DFT results

compound; symmetry; theory; remark; result
orthorhombic CrCu3Te2Se2; No. 35; WC; another spin order may be lower; magnetic moment 1.01 μB per formula unit
monoclinic PtNi5; No. 10; DFT-PBEsol; another spin order may be lower; net moment 3.49 μB per formula unit